DFT results

DFT-r2SCAN predicts that BaP4Te2 (Pnma, no. 62) has a hole Fröhlich coupling constant of 0.96 and an electron polaron coupling constant α of 0.86.

DFT-r2SCAN gives RbNa2SmI6 (R3, no. 146) a hole Fröhlich coupling constant of 6.5 and an electron polaron coupling constant α of 10.

DFT-r2SCAN gives SrCu2O2 (I4_1/amd, no. 141) a hole Fröhlich coupling constant of 2.7 and an electron polaron coupling constant α of 1.3.

DFT-r2SCAN predicts that sodalite-type tetracalcium trialuminate has a hole Fröhlich coupling constant of 15 and an electron polaron coupling constant α of 2.4.